Simulation summary

Mg3CdZn2Te6 (Cm) was studied in HSE06, where its computed E$_{gap}$ equals 2.28 eV.
Within r2SCAN+rVV10, Ta$_{2}$PtS$_{5}$ (Cmcm, No. 63) is found to have an imaginary part of the interband dielectric function at 3 eV of 9.0 and an imaginary part of the interband dielectric function at 5 eV of 6.7.
(ZrO$_{2}$)$_{0.695}$(SiO$_{2}$)$_{0.158}$(Al$_{2}$O$_{3}$)$_{0.053}$(TiO$_{2}$)$_{0.095}$ glass was studied in r2SCAN+rVV10 (remark: a learned potential made the glass), where its harmonic c$_{V}$ at 100 K equals 0.189 kJ/(kg K), its harmonic c$_{V}$ at 150 K equals 0.302 kJ/(kg K), its harmonic c$_{V}$ at 200 K equals 0.393 kJ/(kg K), its harmonic c$_{V}$ at 250 K equals 0.462 kJ/(kg K), its harmonic c$_{V}$ at room temperature equals 0.514 kJ/(kg K) and its harmonic c$_{V}$ at 400 K equals 0.582 kJ/(kg K).
Fr2FeF6 (I4/mmm) was studied in r2SCAN+U shifted to the HSE06 gap, where its long-wavelength index of refraction equals 1.59, its electronic dielectric constant equals 2.52, its n at 589 nm equals 1.64, its long-wavelength birefringence equals 0.049, its birefringence Δn at 589 nm equals 0.056 and its direct absorption onset at α = 1 μm⁻¹ equals 2.26 eV.
Ni4PdIrGe4Si2 (I4mm) (ε_biax = +2.4% in the (100) plane, all other strains zero) was studied in HSE06, where its DOS within ~0.4 eV of E$_{F}$ equals 0.345 states/eV per atom, its energy difference ΔE with respect to the unstrained lattice equals 17.05 meV per atom and its mean in-plane normal stress in the tension-positive convention equals 7.728 GPa.
Within r²SCAN, CaCu$_{4}$As$_{2}$ (R-3m, No. 166) is found to have a bare Drude plasma energy of 3.19 eV, a lowest of the three principal unscreened plasma energies of 2.95 eV, a lowest bulk plasmon energy of 15.07 eV, a solar absorptance at zero transmittance of 55 %, a VLT (10 nm film) of 23 % and a hyperbolic window width of 0.00 eV.
Within r²SCAN, RhPdCu (Pmmn, No. 59) is found to have an atomic volume of 13.5 A^3/atom.
Within r2SCAN shifted to the HSE06 gap, KNaRuO$_{4}$ (P2$_{1}$/m, No. 11) is found to have a computed energy difference ΔE (absorption onset minus band gap) of 0.05 eV, a direct absorption onset at α = 10 μm⁻¹ of 2.83 eV, an absorption coefficient at 589 nm from direct transitions of 0.00 per μm and an ideal solar conversion efficiency of a 0.5 micron thick PV cell without phonon-assisted absorption of 7.2 %.
Within PBEsol, nitrogen replacing oxygen (N$_{\mathrm{O}}$) (next to 1 Bi) in La$_{6}$BiO$_{12}$ (R-3, No. 148) (1 in every 24 substituted) is found to have a DOS within ~0.4 eV of E$_{F}$ of 0.741 states/eV per atom.
TlHg$_{2}$PdF$_{8}$ (P-1, No. 2) was studied in r²SCAN, where its effective electron mass at 27° to the b* axis equals 6.2 m0, its electron m* at 3° relative to [1−11] equals 10 m0 and its electron m* at 24° relative to [10−1] equals 23 m0.
Au$_{8}$In$_{2}$Ge (Immm, No. 71) was studied in r²SCAN, where its occupation n_4s per Ge atom equals 1.8, its band center ε_4s − E$_{F}$ of occupied Ge states equals -8.07 eV, its occupation n_4p per Ge atom equals 2.9 and its band center ε_4p − E$_{F}$ of occupied Ge states equals -3.93 eV.
F on S's site in ZnGa2S4 (P-42m) (in the growth that favours it most) was studied in r2SCAN with HSE06 band edges (remark: further charges may be stable), where its defect formation energy at mid-gap equals 1.10 eV.
La2Pd6AsP (Pmmn) was studied in r²SCAN, where its real dielectric function ε$_{1}$(633 nm) equals -0.32 and its Im(ε) at 633 nm equals 15.
Within HSE06+SOC, AgBi2S3Cl (P21/m) is found to have a σ/τ (undoped, 600 K) of 0.00011 ×10¹⁸ per Ω m s and a σ/τ (undoped, 900 K) of 0.0089 ×10¹⁸ per Ω m s.
LiUF4 (C2/c) was studied in r2SCAN+U shifted to the HSE06 gap, where its refractive index (589 nm, 14° from c) equals 1.59, its n(589 nm) at 30° from the a axis equals 1.64 and its index of refraction for b-polarized light (589 nm) equals 1.67.
Co3TbB2 (P6/mmm) was studied in r²SCAN, where its bulk modulus equals 208 GPa.
Within r²SCAN, MoNi$_{4}$Pt$_{3}$ (Immm, No. 71) is found to have a density of states at the Fermi level of 1.26 per eV per atom.
Within HSE06+SOC, an In$_{0.0625}$Al$_{0.9375}$N/Al$_{0.25}$Ga$_{0.75}$N heterostructure grown on GaN(0001) is found to have a conduction band offset E$_{c}$(Al$_{0.25}$Ga$_{0.75}$N) − E$_{c}$(In$_{0.0625}$Al$_{0.9375}$N) of -0.711 eV, a computed band gap of In$_{0.0625}$Al$_{0.9375}$N of 4.718 eV and a computed band gap of Al$_{0.25}$Ga$_{0.75}$N of 3.683 eV.
Within r²SCAN, In$_{2}$AlCrSe$_{6}$ (C2/c, No. 15) is found to have a separation of the two highest valence bands in the VBM spin channel of 0.03 eV.
BaTl2GeTe4 (I-42m) was studied in r²SCAN, where its formation energy per atom equals -0.71 eV atom⁻¹.
CsSnSe$_{2}$S (P-1, No. 2) (at T = 300 K) was studied in r2SCAN+rVV10, where its lattice thermal conductivity (κ$_{l}$) along [100] equals 1.3 W/m·K, its b-axis lattice thermal conductivity equals 0.91 W/m·K and its lattice thermal conductivity along [001] equals 0.51 W/m·K.
Within r²SCAN, Ti$_{10}$PdSb$_{5}$ (I422, No. 97) is found to have a DOS(E$_{F}$) (with SOC) of 0.60 per eV per atom.
InCu2Pr (Fm-3m) was studied in r²SCAN, where its plasma energy equals 4.31 eV, its rms electron group velocity at E$_{F}$ equals 6.53 ×10⁵ m/s and its electrical resistivity times electron MFP equals 17.9 ×10⁻¹⁶ Ω m².
Within HSE06, Sr$_{2}$CaTaO$_{6}$ (P2$_{1}$/c, No. 14) is found to have a size of the largest magnetic moment inside any oxygen atomic sphere of 0.25 μB.